DFT results

Tl3Ce3US8 (R-3m); r2SCAN+rVV10; energy above the ground-state hull: 52 meV/atom; cohesive energy: 5.06 eV atom⁻¹; mass density: 5.72 g/cm3; spin-orbit-corrected formation energy per atom: -1.643 eV atom⁻¹
KLaZrO4 (P-421m); r²SCAN; energy above the ground-state hull: 3 meV/atom; cohesive energy: 6.44 eV atom⁻¹; mass density: 4.92 g/cm3